{"formula": "ScGaAl2O6", "sg": "C2/c", "xc": "DFT (r2SCAN)", "G [GPa]": 85.6, "E [GPa]": 222, "Poisson's coefficient ν": 0.30, "density ρ [g/cm3]": 4.14, "inverse volume compressibility [GPa]": 179, "universal anisotropic index": 0.48}